Calculated properties

- MgGeF6 (space group Fm-3m), electrons in the conduction band: r2SCAN + SOC maximum S²σ/τ at 300 K 3.2 ×10¹⁰ W/(m K² s), maximum S²σ/τ at 600 K 8.9 ×10¹⁰ W/(m K² s), maximum S²σ/τ at 900 K 16 ×10¹⁰ W/(m K² s)
- NaH4PO8S (space group P2_1), holes: r2SCAN + SOC (remark: The holes are so heavy that they may hop rather than move in bands, which the calculation assumes) maximum S²σ/τ at 300 K 6.2 ×10¹⁰ W/(m K² s), maximum S²σ/τ at 600 K 6.0 ×10¹⁰ W/(m K² s), maximum S²σ/τ at 900 K 5.6 ×10¹⁰ W/(m K² s)
- MgSO4·5H2O (space group P-1), electrons: HSE06 + SOC maximum S²σ/τ at 300 K 3.0 ×10¹⁰ W/(m K² s), maximum S²σ/τ at 600 K 8.5 ×10¹⁰ W/(m K² s), maximum S²σ/τ at 900 K 15 ×10¹⁰ W/(m K² s)
- BiYO4 (space group I4_1/a), electrons in the conduction band: HSE06 + SOC maximum S²σ/τ at 300 K 2.6 ×10¹⁰ W/(m K² s), maximum S²σ/τ at 600 K 7.0 ×10¹⁰ W/(m K² s), maximum S²σ/τ at 900 K 12 ×10¹⁰ W/(m K² s)
- ThFe4P12 (space group Im-3), holes: HSE06 + SOC maximum PF/τ at 900 K with a Seebeck coefficient of at least 100 μV/K in magnitude 11 ×10¹⁰ W/(m K² s)
- InCu2BS4 (space group I-4), holes: r2SCAN + SOC maximum S²σ/τ at 300 K 39 ×10¹⁰ W/(m K² s), maximum S²σ/τ at 600 K 58 ×10¹⁰ W/(m K² s), maximum S²σ/τ at 900 K 62 ×10¹⁰ W/(m K² s)
- Cu2B2SeS3 (space group C2), holes: HSE06 + SOC maximum S²σ/τ at 300 K 11 ×10¹⁰ W/(m K² s), maximum S²σ/τ at 600 K 36 ×10¹⁰ W/(m K² s), maximum S²σ/τ at 900 K 55 ×10¹⁰ W/(m K² s)
- InMgCuTe3 (space group Cm), holes: r2SCAN + SOC (remark: The undoped crystal's own electrons and holes change the coefficient by 10 μV/K or more up to 10¹⁸ per cm³ at 900 K, and the second set's often at heavier doping and lower temperature too. Those values hang on the gap, and on giving electrons and holes the same relaxation time. r2SCAN usually makes a gap too narrow. HSE06 gives these bands a gap of 1.24 eV) maximum S²σ/τ at 300 K 7.6 ×10¹⁰ W/(m K² s), maximum S²σ/τ at 600 K 20 ×10¹⁰ W/(m K² s), maximum S²σ/τ at 900 K 32 ×10¹⁰ W/(m K² s)
- ordered Ga1.5Al0.5O3 (space group R-3), electrons in the conduction band: HSE06 + SOC maximum S²σ/τ at 300 K 2.3 ×10¹⁰ W/(m K² s), maximum S²σ/τ at 600 K 6.3 ×10¹⁰ W/(m K² s), maximum S²σ/τ at 900 K 11 ×10¹⁰ W/(m K² s)
- defect chalcopyrite Al2ZnTe4, holes: r2SCAN + SOC maximum S²σ/τ at 300 K 7.4 ×10¹⁰ W/(m K² s), maximum S²σ/τ at 600 K 23 ×10¹⁰ W/(m K² s), maximum S²σ/τ at 900 K 40 ×10¹⁰ W/(m K² s)
- ZnSr2O3 (space group Pnma), holes: r2SCAN + SOC maximum S²σ/τ at 300 K 9.4 ×10¹⁰ W/(m K² s), maximum S²σ/τ at 900 K 21 ×10¹⁰ W/(m K² s)
- HfCu4S4 (space group I-42m), holes: HSE06 + SOC maximum S²σ/τ at 300 K 32 ×10¹⁰ W/(m K² s), maximum S²σ/τ at 600 K 54 ×10¹⁰ W/(m K² s), maximum S²σ/τ at 900 K 62 ×10¹⁰ W/(m K² s)
- CuLaBaSe3 (space group Cmcm), electrons in the conduction band: HSE06 + SOC maximum S²σ/τ at 300 K 3.4 ×10¹⁰ W/(m K² s), maximum S²σ/τ at 600 K 9.7 ×10¹⁰ W/(m K² s), maximum S²σ/τ at 900 K 17 ×10¹⁰ W/(m K² s)
- benitoite-type MgKP3O9, electrons in the conduction band: HSE06 + SOC maximum S²σ/τ at 300 K 3.0 ×10¹⁰ W/(m K² s), maximum S²σ/τ at 600 K 8.4 ×10¹⁰ W/(m K² s), maximum S²σ/τ at 900 K 16 ×10¹⁰ W/(m K² s)
- Ag2SrBaS2F2 (space group P4mm), electrons in the conduction band: r2SCAN + SOC maximum S²σ/τ at 300 K 2.5 ×10¹⁰ W/(m K² s), maximum S²σ/τ at 600 K 6.7 ×10¹⁰ W/(m K² s), maximum S²σ/τ at 900 K 11 ×10¹⁰ W/(m K² s)
- Sb2AsSe2 (space group C2/m), electrons in the conduction band: r2SCAN + SOC (remark: The undoped crystal's own electrons and holes change the coefficient by 10 μV/K or more up to 10¹⁸ per cm³ at 300 K, up to 10¹⁹ at 600 K and up to 10²⁰ at 900 K, and the second set's often at heavier doping and lower temperature too. Those values hang on the gap, and on giving electrons and holes the same relaxation time. r2SCAN usually makes a gap too narrow. HSE06 gives these bands a gap of 0.29 eV) maximum PF/τ at 300 K with a Seebeck coefficient of at least 100 μV/K in magnitude 5.1 ×10¹⁰ W/(m K² s), maximum PF/τ at 600 K with a Seebeck coefficient of at least 100 μV/K in magnitude 17 ×10¹⁰ W/(m K² s), maximum PF/τ at 900 K with a Seebeck coefficient of at least 100 μV/K in magnitude 38 ×10¹⁰ W/(m K² s)
- cubic SnCsCl3, holes: HSE06 + SOC maximum S²σ/τ at 300 K 1.2 ×10¹⁰ W/(m K² s), maximum S²σ/τ at 600 K 3.2 ×10¹⁰ W/(m K² s), maximum S²σ/τ at 900 K 6.0 ×10¹⁰ W/(m K² s)
- Mg7SiN6 (space group Ibam), electrons in the conduction band: HSE06 + SOC maximum S²σ/τ at 300 K 2.1 ×10¹⁰ W/(m K² s), maximum S²σ/τ at 600 K 5.9 ×10¹⁰ W/(m K² s), maximum S²σ/τ at 900 K 11 ×10¹⁰ W/(m K² s)
- MgBa2As2 (space group Cmc2_1), electrons in the conduction band: HSE06 + SOC maximum S²σ/τ at 300 K 4.0 ×10¹⁰ W/(m K² s), maximum S²σ/τ at 600 K 13 ×10¹⁰ W/(m K² s), maximum S²σ/τ at 900 K 25 ×10¹⁰ W/(m K² s)
- vacancy-ordered double perovskite Cs2SnCl6 (space group Fm-3m), electrons: HSE06 + SOC maximum S²σ/τ at 300 K 2.9 ×10¹⁰ W/(m K² s), maximum S²σ/τ at 600 K 7.9 ×10¹⁰ W/(m K² s), maximum S²σ/τ at 900 K 13 ×10¹⁰ W/(m K² s)
- TiZr3Pb4O12 (space group I4mm), electrons in the conduction band: HSE06 + SOC maximum PF/τ at 900 K with a Seebeck coefficient of at least 100 μV/K in magnitude 13 ×10¹⁰ W/(m K² s)
- ZnBaF4 (space group Cmc2_1), holes: HSE06 + SOC maximum S²σ/τ at 300 K 34 ×10¹⁰ W/(m K² s), maximum S²σ/τ at 600 K 42 ×10¹⁰ W/(m K² s), maximum S²σ/τ at 900 K 44 ×10¹⁰ W/(m K² s)
- CdHgTeS (space group R3m), electrons in the conduction band: r2SCAN + SOC (remark: The undoped crystal's own electrons and holes change the coefficient by 10 μV/K or more up to 10¹⁹ per cm³ at 300 K, up to 10¹⁹ at 600 K and up to 10¹⁹ at 900 K, and the second set's often at heavier doping and lower temperature too. Those values hang on the gap, and on giving electrons and holes the same relaxation time. r2SCAN can close a real gap. HSE06 gives these bands a gap of 0.04 eV) maximum S²σ/τ at 300 K 1.8 ×10¹⁰ W/(m K² s), maximum S²σ/τ at 600 K 4.0 ×10¹⁰ W/(m K² s), maximum S²σ/τ at 900 K 7.1 ×10¹⁰ W/(m K² s)
- InMgDy (space group P-62m), holes: DFT-HSE06 maximum S²σ/τ at 300 K 1.4 ×10¹⁰ W/(m K² s), maximum S²σ/τ at 600 K 3.7 ×10¹⁰ W/(m K² s), maximum S²σ/τ at 900 K 5.3 ×10¹⁰ W/(m K² s)